| Compound | Symmetry | Functional | Remark | Result |
|---|---|---|---|---|
| Al2FeHf2Ir2Ni | P-4m2 | DFT (r2SCAN) | - | unit cell volume (8 atoms) 118.3 Å³ |
| BiCaIO2 | I4mm | DFT (r2SCAN) | - | volume of the unit cell (Z = 2) 215.5 Å³ |
| Ba3F2O5Y2 | I4/mmm | DFT (r2SCAN) | - | conventional cell volume (Z = 2) 435.1 Å³ |
| Ta | Fm-3m | DFT (LDA) | - | volume of the conventional unit cell (4 atoms) 70.97 Å³ |
| Ca6RuSb2 | P-62m | r2SCAN+rVV10 | - | cell volume (9 atoms) 258.3 Å³; volume per atom 28.70 Å³ |
| In2GaSb3 | C2/m | PET-OMat-S (machine-learned potential) | - | unit cell volume (Z = 4) 669.5 Å³ |
| AsSbU | P4/nmm | PET-OMat-S (machine-learned potential) | - | conventional cell volume (Z = 2) 143.7 Å³ |
| BaISe | Immm | DFT (PBEsol) | - | volume of the conventional unit cell 470.8 Å³; number of formula units Z 4 |
| CGe8Si3 | P3m1 | DFT (PBEsol) | - | unit cell volume 241.0 Å³; number of formula units Z 1 |
| AlLiSe2 | R3m | PBE+D3(BJ) | - | unit-cell volume (hexagonal axes) 269.1 Å³; number of atoms in the cell 12; volume per atom 22.43 Å³ |
| AgAlCoTi | I-4m2 | HSE12s | doubtful: it relaxed to a cell whose proportions differ from the given one's by over 8% | unit cell volume 117.0 Å³; number of atoms in the cell 8 |
| Au6CaSi2 | R-3m | DFT (r2SCAN) | - | volume of the conventional unit cell (hexagonal axes, Z = 3) 532.4 Å³; volume per atom 19.72 Å³ |
| Se7TeW4 | P3m1 | PET-MAD-S 1.6+D3(BJ) (machine-learned potential) | - | cell volume 256.0 Å³; number of atoms in the cell 12 |
| MgRh2Ta | Fm-3m | DFT (PBE) | - | unit cell volume 249.0 Å³; number of formula units Z 4 |
| MgSe4W | P2/c | hybrid DFT (HSE06) | - | conventional cell volume 283.4 Å³; number of atoms in the cell 12 |
| Cd2F6Hg | P-3m1 | DFT (LDA) | - | unit cell volume (Z = 1) 115.4 Å³; volume per atom 12.82 Å³ |
| Lu2O5Si | C2/c | hybrid DFT (HSE06) | - | volume of the conventional unit cell (96 atoms) 1308 Å³ |
| CdCo3N | Pm-3m | DFT (PBE) | - | cell volume V (Z = 1) 56.75 Å³ |
| Si2V3 | P4/mbm | rMS-RPBEl | - | cell volume V (Z = 2) 131.2 Å³ |
| AsMgPSn | I2_12_12_1 | r2SCANh | - | unit cell volume (16 atoms) 417.6 Å³ |
| Ga2GeSe | I-42d | DFT (r2SCAN) | - | volume of the conventional unit cell 380.1 Å³; number of formula units Z 4 |
| SSeTi2 | Imma | DFT (r2SCAN) | - | unit cell volume 293.5 Å³; number of formula units Z 4 |
| NaO3Ta | R-3 | DFT (r2SCAN) | - | unit cell volume (hexagonal axes, Z = 6) 384.7 Å³ |
| Y4CuAuZn2 | Pmm2 | vdW-DF-C09 | - | unit cell volume (8 atoms) 168.7 Å³ |